{"compound": "Ni (001) on a PtSi (111) (MnP type) substrate", "method": "r2SCAN+rVV10", "remark": "this method failed its lab check", "work of separation [J/m²]": 3.69, "work of adhesion (at most twice the metal's surface energy) [J/m²]": 3.69, "contact angle [degrees]": 75}
{"compound": "La (0001) [P63/mmc] on BeSiN2 (100) [Pna21]", "method": "r2SCAN+rVV10", "remark": "this method failed a lab check: work of separation", "work of separation [J/m²]": 2.68}
{"compound": "MoO2 (001) [P42/mnm] on TiC (100) [Fm-3m]", "method": "r2SCAN+rVV10", "work of separation [J/m²]": 1.67, "shortest distance across [Å]": 1.97, "contact potential [eV]": -0.201}
{"compound": "InTe (100) [Fm-3m] on WSi2 (001) [I4/mmm]", "method": "r2SCAN+rVV10", "work of separation [J/m²]": 1.16, "shortest distance across [Å]": 2.61, "contact potential [eV]": -0.178}
{"compound": "ZrN (100) [Fm-3m] on FeBO3 (10-14) [R-3c]", "method": "r2SCAN+rVV10", "remark": "this method failed a lab check: work of separation", "work of separation [J/m²]": 2.33}
{"compound": "Ag3Sn (001) [Pmmn] on AgAlTe2 (110) [I-42d]", "method": "r2SCAN+rVV10", "remark": "this method failed a lab check: work of separation", "work of separation [J/m²]": 0.663}
{"compound": "Cs (100) [Im-3m] on SrTiO3 (100) [Pm-3m]", "method": "r2SCAN+rVV10", "remark": "this method failed a lab check: work of separation", "work of separation [J/m²]": 0.679}
{"compound": "NbAu2 (10-10) [P6/mmm] on AlGaN2 (010) [Pmc21] [wurtzite (10-10)], fit 2", "method": "r2SCAN+rVV10", "remark": "this method failed a lab check: work of separation", "work of separation [J/m²]": 3.04}
{"compound": "P42/mnm TaO2(100) on I41/amd YSi2(001), fit 2", "method": "r2SCAN+rVV10", "work of separation [J/m²]": 1.40, "shortest distance across [Å]": 1.67, "contact potential [eV]": 0.407}
{"compound": "ZrO2 (100) [Pca21] on BaSnF6 (10-10) [R-3]", "method": "r2SCAN+rVV10", "work of separation [J/m²]": 1.19, "shortest distance across [Å]": 2.04, "interface dipole [eV]": 0.60}
{"compound": "PdSb2 (100) [Pa-3] on TiAlN2 (001) [P4/mmm] [rock salt (100)]", "method": "r2SCAN+rVV10", "work of separation [J/m²]": 1.43, "shortest distance across [Å]": 2.76, "contact potential [eV]": 2.95}
{"compound": "P31c Si3N4(10-10) on Pbam Bi2Al4O9(010)", "method": "r2SCAN+rVV10", "work of separation [J/m²]": 2.44, "shortest distance across [Å]": 1.58, "interface dipole [eV]": 0.902}